DFT results

A neutral Se vacancy (site 3 of 3) in Hf2TiSe3Te3 (P3m1) (36-atom cell, from the pure elements) was studied in HSE06+D3(BJ) (remark: doubtful: it includes the strain energy of another functional's geometry), where its formation energy equals 4.62 eV.

Ba_i^{×} in Ba2CuGa7 (#99) (30-atom supercell, referenced to the pure elements) was studied in r2SCAN (remark: doubtful), where its formation energy equals 4.16 eV.

A neutral O vacancy in Ba3Sc(CO3)F7 (Cmcm) (site 8g at 0.1 0.59 0.25, O-rich) was studied in r2SCAN, where its formation energy equals 4.69 eV.

A neutral Sb vacancy in CuAu-ordered InGaSb2 (P-4m2) (Sb-rich) was studied in r2SCAN+rVV10, where its formation energy equals 2.66 eV.

Within r2SCAN, a neutral Ga vacancy in LaRuGa2 (Pnma) (Ga-rich) is found to have a formation energy of 1.88 eV.

A neutral Zn vacancy (site 2 of 3) in HgZn2S3 (Pmm2) (48-atom cell, from the pure elements) was studied in LDA (remark: doubtful: it includes the strain energy of another functional's geometry), where its formation energy equals 3.86 eV.

A neutral Te vacancy in In2AlTe4 (I-42m) (28-atom cell, from the pure elements) was studied in PET-OMat-S (machine-learned potential), where its formation energy equals 1.06 eV.

V_La^{×} in LaYS2 (#166) (28-atom supercell, referenced to the pure elements) was studied in optB88-vdW (remark: doubtful: it includes the strain energy of another functional's geometry), where its formation energy equals 1.88 eV.

K_i^{×} in KTlAu2Te2 (#164) (24-atom supercell, referenced to the pure elements) was studied in AM05 (remark: doubtful: it includes the strain energy of another functional's geometry), where its formation energy equals 0.27 eV.

V_Fe^{×} in D03-ordered Fe3Co (Wyckoff position 4a at (0, 0, 0), Fe-rich limit) was studied in r2SCAN, where its formation energy equals 1.69 eV.

A neutral Si-on-Ga antisite in BaCaGa2Si2 (P63/mmc) (36-atom cell, from the pure elements) was studied in HSE06 (remark: doubtful: it includes the strain energy of another functional's geometry), where its formation energy equals 0.37 eV.

Zr_Hf^{×} (13-fold site) in ordered Hf1.5Zr0.5Rh (#123) (24-atom supercell, referenced to the pure elements) was studied in r2SCAN+SOC (remark: doubtful: it includes the strain energy of another functional's geometry), where its formation energy equals 0.04 eV.

Within OFR2, v_Sn^{×} in Pd3Sn (#139) (palladium-rich, 32 atoms/cell) (remark: doubtful: it includes the strain energy of another functional's geometry) is found to have a formation energy of 1.29 eV.

Within SevenNet-l3i5 (machine-learned potential), v_N^{×} (next to 2 Al and 2 In) in ordered In0.75Al0.25N (#38) (32-atom supercell, referenced to the pure elements) is found to have a formation energy of 2.65 eV.

Within PBEsol, Cu_Zn^{×} (site 1 of 2) in AgCuZn2 (#119) (36-atom supercell, referenced to the pure elements) is found to have a formation energy of 0.23 eV.

V_Hf^{×} (site 4 of 4) in Hf4NbC2N3 (#8) (30-atom supercell, referenced to the pure elements) was studied in PBEsol, where its formation energy equals 4.21 eV.

A neutral Na vacancy (site 2 of 3) in Na3LuCl6 (R3) (30-atom cell, from the pure elements) was studied in r2SCAN+D4, where its formation energy equals 5.56 eV.

H_i^{×} in SnSb3 (#25) (tin-rich, 32 atoms/cell) was studied in SCAN+rVV10 (remark: doubtful: it includes the strain energy of another functional's geometry), where its formation energy equals 0.80 eV.

Nb_Ga^{×} in Nb3Ru4Ga (#166) (32-atom supercell, referenced to the pure elements) was studied in optPBE-vdW (remark: doubtful: it includes the strain energy of another functional's geometry), where its formation energy equals 1.36 eV.

Within r2SCAN, a neutral O vacancy in Gd3YO6 (R-3) (site 18f at 0.03 0.22 0.4, O-rich) is found to have a formation energy of 6.81 eV.

Ge_Pd^{×} (site 2 of 4) in Zr2Pd9Ge (#123) (24-atom supercell, referenced to the pure elements) was studied in PBEsol, where its formation energy equals 1.67 eV.

Va_V^{×} in beta-V3S (8h site at (0.6, 0.25, 0), V-rich conditions) was studied in r2SCAN, where its formation energy equals 1.04 eV.

Within r2SCAN, a neutral Sn vacancy in Pd5SnSi (P4/mmm) (28-atom cell, from the pure elements) is found to have a formation energy of 3.23 eV.

Within r2SCAN, v_In^{×} (site 8 of 8) in In8P3As2Sb3 (#8) (48-atom supercell, referenced to the pure elements) (remark: doubtful: it includes the strain energy of another functional's geometry) is found to have a formation energy of 3.60 eV.

A neutral Pt-on-Pd antisite in a sheet of Pt3PdSe8 (48-atom cell, from the pure elements) was studied in LDA (remark: doubtful: it includes the strain energy of another functional's geometry), where its formation energy equals -0.38 eV.

V_In^{×} (next to 3 As and 1 Sb) in ordered InAs0.75Sb0.25 (#25) (32-atom supercell, referenced to the pure elements) was studied in MS-B86bl (remark: doubtful: it includes the strain energy of another functional's geometry), where its formation energy equals 2.56 eV.

Within r2SCAN, a neutral Cd vacancy in Zr6PtCd (F4132) (Cd-rich) is found to have a formation energy of 3.29 eV.

A neutral Sc vacancy in ScAu2 (I4/mmm) (Sc-rich) was studied in r2SCAN, where its formation energy equals 3.77 eV.

A neutral Ag vacancy in Ag2CdSiSeS3 (Cm) (Ag-rich) was studied in r2SCAN, where its formation energy equals 0.65 eV.

Within r2SCAN, v_Si^{×} in Zr4Co4Si7 (#139) (8i site at (0.41, 0, 0), Si-rich conditions) is found to have a formation energy of 1.98 eV.

V_Sr^{×} in SrCaPI (#160) (28-atom supercell, referenced to the pure elements) was studied in HSE06 (remark: doubtful: it includes the strain energy of another functional's geometry), where its formation energy equals 5.03 eV.

Within PBEsol, a neutral Be-on-Zn antisite (site 1 of 4) in Be2Zn4SSe5 (P3m1) (48-atom cell, from the pure elements) is found to have a formation energy of -0.29 eV.